First-principles data

ZrSbS4 (C2/m)
functional: r²SCAN+rVV10
remark: metallic, and in good metals electrons carry most of the heat
bulk over shear modulus: 1.61
longitudinal sound speed: 3.98 km/s
transverse sound speed: 2.32 km/s
mean sound speed: 2.58 km/s
Debye temperature: 268 K
minimum lattice thermal conductivity: 0.59 W/(m K)

MgTaRu2 (P4/mmm)
functional: DFT-r2SCAN
remark: metallic, and in good metals electrons carry most of the heat
bulk over shear modulus: 1.95
longitudinal sound speed: 5.28 km/s
transverse sound speed: 2.91 km/s
mean sound speed: 3.25 km/s
Debye temperature: 389 K
minimum lattice thermal conductivity: 1.0 W/(m K)

Na2SbB3O8 (P21/c)
functional: DFT-r2SCAN
bulk over shear modulus: 1.40
longitudinal sound speed: 5.25 km/s
transverse sound speed: 3.18 km/s
mean sound speed: 3.51 km/s
Debye temperature: 469 K
minimum lattice thermal conductivity: 1.3 W/(m K)

Pb(VO)2(PO4)2 (P21/c)
functional: r²SCAN+U
bulk over shear modulus: 2.58
longitudinal sound speed: 5.12 km/s
transverse sound speed: 2.59 km/s
mean sound speed: 2.90 km/s
Debye temperature: 371 K
minimum lattice thermal conductivity: 1.1 W/(m K)

NdMgSn (I4/mmm)
functional: DFT-r2SCAN
remark: metallic, and in good metals electrons carry most of the heat
bulk over shear modulus: 1.44
longitudinal sound speed: 4.37 km/s
transverse sound speed: 2.62 km/s
mean sound speed: 2.90 km/s
Debye temperature: 287 K
minimum lattice thermal conductivity: 0.59 W/(m K)

La3Rh2In4 (P-6)
functional: DFT-r2SCAN
remark: metallic, and in good metals electrons carry most of the heat
bulk over shear modulus: 2.79
longitudinal sound speed: 3.76 km/s
transverse sound speed: 1.85 km/s
mean sound speed: 2.08 km/s
Debye temperature: 212 K
minimum lattice thermal conductivity: 0.49 W/(m K)

NiGaO3 (P-1)
functional: r²SCAN+U
bulk over shear modulus: 2.17
longitudinal sound speed: 7.39 km/s
transverse sound speed: 3.95 km/s
mean sound speed: 4.41 km/s
Debye temperature: 621 K
minimum lattice thermal conductivity: 1.9 W/(m K)

V2Co3Al (Cmmm)
functional: DFT-r2SCAN
remark: metallic, and in good metals electrons carry most of the heat
bulk over shear modulus: 1.83
longitudinal sound speed: 7.00 km/s
transverse sound speed: 3.93 km/s
mean sound speed: 4.38 km/s
Debye temperature: 572 K
minimum lattice thermal conductivity: 1.6 W/(m K)

Pt4Cu3Ga (I4/mmm)
functional: DFT-r2SCAN
remark: metallic, and in good metals electrons carry most of the heat
bulk over shear modulus: 3.29
longitudinal sound speed: 4.36 km/s
transverse sound speed: 2.03 km/s
mean sound speed: 2.28 km/s
Debye temperature: 284 K
minimum lattice thermal conductivity: 0.82 W/(m K)

Zr4NiBi2 (I4/mcm)
functional: DFT-r2SCAN
remark: metallic, and in good metals electrons carry most of the heat
bulk over shear modulus: 2.05
longitudinal sound speed: 4.04 km/s
transverse sound speed: 2.20 km/s
mean sound speed: 2.45 km/s
Debye temperature: 256 K
minimum lattice thermal conductivity: 0.58 W/(m K)

Y4MgRh5 (P4/mmm)
functional: DFT-r2SCAN
remark: metallic, and in good metals electrons carry most of the heat
bulk over shear modulus: 2.56
longitudinal sound speed: 4.77 km/s
transverse sound speed: 2.42 km/s
mean sound speed: 2.71 km/s
Debye temperature: 303 K
minimum lattice thermal conductivity: 0.75 W/(m K)

CuTiTe2 (P21/m)
functional: DFT-r2SCAN
remark: metallic, and in good metals electrons carry most of the heat
bulk over shear modulus: 1.62
longitudinal sound speed: 3.92 km/s
transverse sound speed: 2.28 km/s
mean sound speed: 2.53 km/s
Debye temperature: 263 K
minimum lattice thermal conductivity: 0.57 W/(m K)